Calculated properties

formula; functional; result
Sb bilayer; r²SCAN+rVV10; "interlayer separation energy 0.349 J m-2; interlayer sliding stiffness 79.0 GPa/nm; vertical distance between the layers' facing surface atoms 2.434 angstrom"
body-centered tetragonal In(110)/bcc K(100) interface; r²SCAN+rVV10; "work of interfacial separation 0.821 J m-2; shortest interatomic distance across the interface 3.49 angstrom; ΔΦ (film relative to the substrate) 1.88 eV"